Simulation summary

Task: estimate the r2SCAN result for Sc3Ge7 (Cmmm).
Answer: distance to the convex hull 83 meV/atom, cohesive energy (E_coh) 4.38 eV atom⁻¹, DOS at EF 0.32 per eV per atom, Sommerfeld constant without mass enhancement 7.5 mJ/(mol K²) and density ρ 5.89 g/cc

Task: estimate the r2SCAN result for Zr₃Co₈Al (R3m, No. 160).
Answer: distance to the convex hull 65 meV/atom, cohesive energy (E_coh) 5.12 eV atom⁻¹, DOS at EF 0.93 per eV per atom, Sommerfeld constant without mass enhancement 26.4 mJ/(mol K²) and density ρ 7.93 g/cc